DFT results

formula & space group & method & result \\
\hline
Au-Cu-Sn compound Au₃CuSn₄ & P3̄m1, trigonal & MACE-MPA-0 (machine-learned potential) & unit-cell volume (Z = 1) 181.8 Å³ \\
Mo2Rh3Ag3 & Amm2 & DFT-r2SCAN & unit-cell volume (Z = 2) 246.2 Å³ \\
nickel silver tin arsenide Ni₁₆Ag₃Sn₃As₇ & R3m, rhombohedral & DFT-r2SCAN & conventional cell volume (hexagonal axes, 87 atoms) 1170 Å³ \\
Li₆Mn₃O₂F₈ & Pm, monoclinic & r2SCAN+U & conventional cell volume (19 atoms) 196.1 Å³ \\
Hg2OTe & I-42d & DFT-r2SCAN & conventional cell volume (16 atoms) 402.2 Å³ \\
Bi2O2ICl & Pmn21 & r2SCAN+D3(BJ) & volume of the unit cell (12 atoms) 273.9 Å³ \\
platinum ruthenium nickel silicide PtRuNi₂Si₄ & Pm, monoclinic & revPBE & cell volume V (8 atoms) 109.3 Å³ \\
SrMgCl4 & I41/a & r2SCAN+rVV10 & volume of the unit cell (Z = 4) 615.6 Å³ \\
CsIO3 & R3m & DFT-r2SCAN & cell volume (hexagonal axes, 15 atoms) 309.1 Å³ \\
olivine Co₂SiO₄ & - & r2SCAN+U & cell volume V (28 atoms) 296.8 Å³; volume per atom 10.60 Å³ \\
hafnium selenide HfSe & I4₁md, tetragonal & DFT-r2SCAN & unit cell volume (8 atoms) 154.0 Å³; volume per atom 19.25 Å³ \\
SnSi₃O₈ & C2/m, monoclinic & DFT-PBEsol & unit cell volume (24 atoms) 212.3 Å³ \\